DFT results

At the MS-B86bl level, ε-tantalum mononitride (space group P-62m) shows a density of states within about 0.4 eV of the Fermi level of 0.112 states/eV per atom.